| formula | symmetry | theory | remark | magnetic moment per formula unit [μB] |
|---|---|---|---|---|
| Sn₂VTiO₈ | Immm, No. 71 | MS-B86bl | another spin order may be lower | 1.00 |
| GaAgSiO₅ | P4/nmm, No. 129 | r2SCAN | the magnetic order is undecided | 2.0 |
| MnCdZnO3 | P-3m1 | r2SCAN+rVV10 | not the ground state | 5.00 |
| CrMgCs₂H₆ | P3̄m1, No. 164 | PBEsol | other calculations of this phase find no net moment | 2.0 |
| BiPdPr | F4̄3m, No. 216 | r2SCAN+rVV10 | 4f moments left out | 0.00 |
| AgCs₂F₄ | Cmce, No. 64 | r2SCAN | - | 1.00 |
| westerveldite (iron monoarsenide) | - | PBEsol | not the ground state | 0.48 |
| gadolinium zirconate | C2/m, No. 12 | PBEsol | other calculations of this phase find no net moment | 14.00 |
| MoBaKF₆ | P3̄1c, No. 163 | r2SCAN+U | - | 3.00 |
| BeBaSi | P6₃/mmc, No. 194 | r2SCAN+rVV10 | - | 0.00 |
| VGd | Pm3̄m, No. 221 | r2SCAN | the magnetic order is undecided | 7.45 |
| Ca4Mg3H14 | P-62m | r2SCAN | - | 0.00 |